Calculated properties

MgLa3Al2 (P4/mmm) by DFT (PBEsol) -> N(E) within ~0.2 eV of E$_F$ 0.839 states/eV per atom, Hill-averaged shear modulus G$_H$ 22.93 GPa, Hill-averaged Young's modulus 58.83 GPa, elastic stiffness constant C$_{11}$ 60.50 GPa, elastic stiffness constant C$_{12}$ 34.71 GPa, elastic stiffness constant C$_{13}$ 40.46 GPa
β-TeO2 (Pbca) by r2SCAN+rVV10 shifted to the HSE06 gap -> n$_a$(589 nm) 2.26, index of refraction for b-polarized light (589 nm) 2.43, n$_c$(589 nm) 2.18; vs measured: refractive index 2.18 (tellurite, orthorhombic, at 671 nm)
CdAlRhS4 (P4122) by DFT (r2SCAN) -> distance between the nearest rhodium and sulfur atoms 2.39 angstrom, distance between the nearest aluminum and sulfur atoms 2.42 angstrom, distance between the nearest cadmium and sulfur atoms 2.49 angstrom
Pd$_5$Te$_6$ (C2/m, no. 12) by DFT (r2SCAN) -> ΔH$_f$ -0.29 eV atom⁻¹
CdHgS$_2$ (R3m, no. 160) by r2SCAN+SOC (remark: The undoped crystal's own electrons and holes change the coefficient by 10 μV/K or more up to 10¹⁸ per cm³ at 600 K and up to 10¹⁹ at 900 K, and the second set's often at heavier doping and lower temperature too. Those values, of which some even have their sign reversed, hang on the gap, and on giving electrons and holes the same relaxation time. r2SCAN usually makes a gap too narrow. HSE06 gives these bands a gap of 1.11 eV) -> undoped thermopower at room temperature with ∇T along a -650 μV/K, undoped thermopower at 600 K with ∇T along a -304 μV/K, undoped thermopower at 900 K with ∇T along a -190 μV/K, undoped c-axis Seebeck coefficient at room temperature -752 μV/K, undoped c-axis Seebeck coefficient at 600 K -346 μV/K, undoped c-axis Seebeck coefficient at 900 K -219 μV/K
NiK$_2$Cl$_4$ (I4/mmm, no. 139) by hybrid DFT (HSE06) -> ΔH$_f$ -1.71 eV atom⁻¹
γ-magnesium dihydride (Pbcn, no. 60) by DFT (r2SCAN) -> C11 85.8 GPa, C12 33.7 GPa, C13 34.5 GPa, C22 92.4 GPa, C23 18.6 GPa, C33 107 GPa
RuAuCd2In2 (P4/mmm) by DFT (LDA) -> computed band gap 0.00 eV